At the r2SCAN meta-GGA level, Ti<sub>4</sub>GaAsN<sub>2</sub> [P-6m2] shows a volume per atom of 13 Å³ per atom. At the r2SCAN meta-GGA level, TiTaGe [P4/nmm] shows a volume per atom of 17 Å³ per atom. According to HSE06 hybrid DFT, ordered CsK<sub>0.5</sub>Rb<sub>0.5</sub>As<sub>3</sub> [Fmm2] has a volume per atom of 38 Å³ per atom. At the r2SCAN meta-GGA level, Fr₂NaAsO₄ [P2₁/m] shows an electron m* at 13° relative to [10−1] of 0.33 mₑ and an effective mass of electrons in the plane perpendicular to that direction of 0.35 mₑ.